rhombohedral Rh₄P₄SeS₃ (R3); HSE03 (remark: doubtful: it includes the strain energy of another functional's geometry); energy relative to the composition-weighted average of RhPSe and RhPS in their P213 forms 11.33 meV per atom